Simulation summary

Pd3CuZn2 [Cmmm]
functional: r2SCAN meta-GGA
first-neighbor distance r(Pd–Cu): 2.59 Å
first-neighbor distance r(Pd–Zn): 2.60 Å

MnInO3 [P63cm], (11-20) surface, ending in Mn3O5 over O
functional: r2SCAN+U
outward shift δz of outer O atoms with respect to mid-slab: -0.08 Å
outward shift δz of outer Mn atoms with respect to mid-slab: -0.25 Å